When AlF3 (space group P4/nmm) is calculated with r2SCAN, the modulus of rigidity is 78 GPa and the Young's modulus E is 191 GPa.
We ran r2SCAN on Zr<sub>2</sub>PdZn<sub>6</sub> (space group No. 164) and found that its modulus of rigidity is 37.4 GPa, its Young's modulus E is 101 GPa, its negative ratio of transverse to axial strain is 0.36, its ρ is 7.85 g/cc, its K is 118 GPa and its universal elastic anisotropy (A<sub>U</sub>) is 1.9.
We ran r2SCAN on CsAlO2 (space group Fd-3m) and found that its modulus of rigidity is 52.9 GPa, its Young's modulus E is 135 GPa, its negative ratio of transverse to axial strain is 0.28, its ρ is 4.75 g/cc, its K is 102 GPa and its universal elastic anisotropy (A<sub>U</sub>) is 1.8.
We ran r2SCAN on MgGaAl (space group No. 62) and found that its modulus of rigidity is 30 GPa and its Young's modulus E is 77 GPa.
We ran r2SCAN on Ba<sub>3</sub>Ga<sub>3</sub>Ge<sub>2</sub>NbO<sub>14</sub> (space group No. 150) and found that its modulus of rigidity is 45 GPa and its Young's modulus E is 116 GPa.
We ran r2SCAN+rVV10 on SiP<sub>2</sub>Se<sub>6</sub> (space group No. 146) and found that its modulus of rigidity is 16.8 GPa, its Young's modulus E is 41.4 GPa, its negative ratio of transverse to axial strain is 0.23, its ρ is 4.28 g/cc, its K is 21.5 GPa and its universal elastic anisotropy (A<sub>U</sub>) is 4.1.
We ran r2SCAN on antiperovskite Mn4N (space group Pm-3m) and found that its modulus of rigidity is 92 GPa and its Young's modulus E is 224 GPa.
We ran r2SCAN+U on Ni2CrO2(BO3) (space group Pbam) and found that its modulus of rigidity is 93.2 GPa, its Young's modulus E is 242 GPa, its negative ratio of transverse to axial strain is 0.30, its ρ is 5.17 g/cc, its K is 197 GPa and its universal elastic anisotropy (A<sub>U</sub>) is 0.63.
When SrY<sub>2</sub>Se<sub>3</sub> (space group No. 164) is calculated with r2SCAN+rVV10, the modulus of rigidity is 34.4 GPa, the Young's modulus E is 88.7 GPa, the negative ratio of transverse to axial strain is 0.29, the ρ is 5.45 g/cc, the K is 70.2 GPa and the universal elastic anisotropy (A<sub>U</sub>) is 3.1.
When C<sub>6</sub>H<sub>22</sub>N<sub>4</sub>OS<sub>3</sub>Sn (space group No. 2) is calculated with r2SCAN+rVV10, the modulus of rigidity is 7.8 GPa, the Young's modulus E is 20.5 GPa, the negative ratio of transverse to axial strain is 0.32, the ρ is 1.80 g/cc, the K is 18.7 GPa and the universal elastic anisotropy (A<sub>U</sub>) is 0.47.
When HgBeSe<sub>2</sub> (space group No. 115) is calculated with r2SCAN, the modulus of rigidity is 26.3 GPa, the Young's modulus E is 69.3 GPa, the negative ratio of transverse to axial strain is 0.32, the ρ is 6.73 g/cc, the K is 62.4 GPa and the universal elastic anisotropy (A<sub>U</sub>) is 0.47.
When Ho3Pt7Ge4 (space group C2/m) is calculated with r2SCAN, the modulus of rigidity is 57 GPa and the Young's modulus E is 153 GPa.
We ran r2SCAN on Y6FeSb2 (space group P-62m) and found that its modulus of rigidity is 32 GPa and its Young's modulus E is 81 GPa.
When Ba<sub>4</sub>Nb<sub>2</sub>O<sub>9</sub> (space group No. 150) is calculated with r2SCAN, the modulus of rigidity is 34 GPa and the Young's modulus E is 90 GPa.
Experimentally, V16N1.5 (alloy, tetragonal, P42/mnm) has a density of 6 g/cm³ (X-ray density, X-ray diffraction). When V<sub>32</sub>N<sub>3</sub> (space group No. 10) is calculated with r2SCAN, the modulus of rigidity is 57.0 GPa, the Young's modulus E is 157 GPa, the negative ratio of transverse to axial strain is 0.37, the ρ is 6.30 g/cc, the K is 208 GPa and the universal elastic anisotropy (A<sub>U</sub>) is 0.53.
When Sr<sub>4</sub>Nb<sub>5</sub>O<sub>15</sub> (space group No. 12) is calculated with r2SCAN, the modulus of rigidity is 102 GPa and the Young's modulus E is 261 GPa.